Calculated properties

r2SCAN shifted to the HSE06 gap predicts that KLiZnH4 in P63 has a refractive index at long wavelengths of 1.69, an electronic permittivity of 2.84, a refractive index at 589 nm of 1.73, a birefringence at long wavelengths of 0.001, a birefringence at 589 nm of 0.001 and a Abbe number of 25.
r²SCAN gives the a-ZrO₂–ScTi interface (remark: a learned potential made the glass) a work function of the parted electrode of 3.259 eV and a unrelaxed work of separation of 4.751 J/m².